DFT results

## LaFeO3 (space group Pm-3m)
r²SCAN results
remark: another spin order may be lower
magnetic moment: 4.03 μB/formula unit

## Cd3MnTe4 (space group R3m)
HSE06 results
remark: another spin order may be lower
magnetic moment: 5.00 μB/formula unit

## LiMnSnO4 (space group Imma)
PBE results
magnetic moment: 0.00 μB/formula unit

## Sn2NpTl3S6 (space group No. 12)
r²SCAN+rVV10 results
magnetic moment: 0.00 μB/formula unit

## AlGaMn4 (space group No. 2)
r²SCAN results
magnetic moment: 0.00 μB/formula unit

## Ag4Li9 (space group No. 42)
r²SCAN results
magnetic moment: 0.00 μB/formula unit

## MoV3O6 (space group No. 146)
LDA results
remark: other calculations of this phase find no net moment
magnetic moment: 3.04 μB/formula unit

## PbO2H2 (space group No. 9)
r²SCAN+rVV10 results
magnetic moment: 0.00 μB/formula unit

## Al7GaZn16Cu8S32 (space group No. 121)
B3LYP results
magnetic moment: 0.00 μB/formula unit

## V2Se3S (space group No. 187)
r²SCAN+rVV10 results
magnetic moment: 0.02 μB/formula unit

## Na2CuBi (space group Cmcm)
r²SCAN results
magnetic moment: 0.00 μB/formula unit

## Pb2Pd3Gd2 (space group No. 55)
PBE+U results
magnetic moment: 0.00 μB/formula unit

## CuY3O6 (space group No. 206)
r²SCAN results
magnetic moment: 0.00 μB/formula unit

## Ca3SrSe4 (space group No. 164)
r²SCAN+rVV10 results
magnetic moment: 0.00 μB/formula unit

## Sr3SiO5 (space group P4/ncc)
r²SCAN+rVV10 results
magnetic moment: 0.00 μB/formula unit

## TlI-type SnS
vdW-DF3-opt2 results
magnetic moment: 0.00 μB/formula unit

## AmFr8O6 (space group No. 148)
r²SCAN+rVV10 results
magnetic moment: 0.00 μB/formula unit

## cubic Laves phase Co2Ta
r²SCAN+D3 results
magnetic moment: 3.10 μB/formula unit

## AlBaSi (space group No. 187)
PBE results
magnetic moment: 0.00 μB/formula unit

## Mo2VLa2TlO12 (space group No. 125)
r²SCAN results
magnetic moment: 0.00 μB/formula unit

## MoK3Cl6 (space group No. 225)
PBEsol results
remark: another spin order may be lower
magnetic moment: 3.0 μB/formula unit

## FrSb3F10 (space group No. 8)
r²SCAN+rVV10 results
magnetic moment: 0.00 μB/formula unit

## RhN3O6 (space group No. 173)
r²SCAN results
magnetic moment: 0.00 μB/formula unit

## Pd3Fe7 (space group No. 2)
r²SCAN results
magnetic moment: 21.08 μB/formula unit